Computed values

Compound & Space group & Functional & Remark & Result \\
\hline
Ti₂MoB₂ & P4/mbm, tetragonal & r²SCAN & - & ρ 6.184 g/cm³; mean distance to the closest neighbouring atom 2.168 Å; cell parameter a 6.021 Å; c lattice constant 3.160 Å; average of the 12 shortest interatomic distances from the Mo site 2.628 Å \\
Ag6BiPS6 & R3 & GGA-PBEsol & - & ρ 6.111 g/cm³; mean distance to the closest neighbouring atom 2.380 Å; cell parameter a 10.95 Å; c lattice constant 8.474 Å; average of the 3 shortest interatomic distances from the Bi site 2.601 Å \\
Ti₃Mn₄GaH & P4/mmm, tetragonal & r²SCAN & - & ρ 6.04 g/cm³; atomisation energy per atom 3.81 eV atom⁻¹; density of states at the Fermi level 0.50 per eV per atom \\
SrAu₅Al & I-4m2, tetragonal & r²SCAN & - & ρ 13.3 g/cm³ \\
CaHfAu₂ & P4/mmm, tetragonal & r²SCAN & - & ρ 11.77 g/cm³; mean distance to the closest neighbouring atom 2.959 Å; cell parameter a 3.458 Å; c lattice constant 7.225 Å; average of the 5 shortest interatomic distances from the Au site 2.896 Å \\
KInSb₃P & P2₁/m, monoclinic & r²SCAN & - & ρ 4.61 g/cm³; energy relative to competing phases 53 meV/atom; atomisation energy per atom 2.67 eV atom⁻¹ \\
ZnLaCoAl₂ & P4/mmm, tetragonal & r²SCAN & - & ρ 5.551 g/cm³; mean distance to the closest neighbouring atom 2.459 Å; cell parameter a 4.517 Å; c lattice constant 4.651 Å; average of the 2 shortest interatomic distances from the Zn site 2.325 Å \\
Hf₇Rh₂B₁₁ & P-3m1, trigonal & r²SCAN & - & ρ 11.67 g/cm³; energy relative to competing phases 90 meV/atom; atomisation energy per atom 7.13 eV atom⁻¹; density of states at the Fermi level 0.24 per eV per atom \\
BaTi4Cu2 & Cmcm & r²SCAN & - & ρ 4.85 g/cm³; energy relative to competing phases 173 meV/atom; atomisation energy per atom 4.01 eV atom⁻¹; density of states at the Fermi level 0.82 per eV per atom \\
amorphous Hf₀.₇₉Si₀.₂₁OxNy (N/(N+O) = 0.07) & - & r2SCAN+rVV10 & a learned potential made the glass & mass density 8.04 g/cm³ \\
amorphous La₀.₆₇Hf₀.₂₅Ta₀.₀₈O₁.₇₀₅ & - & r2SCAN+rVV10 & a learned potential made the glass & mass density 7.22 g/cm³ \\
amorphous La81Si19 oxide & - & r2SCAN+rVV10 & a learned potential made the glass & mass density 5.78 g/cm³ \\